## Fe2Sr2O5 [Fmmm]
r2SCANh results
unit-cell volume (Z = 8): 974.9 Å³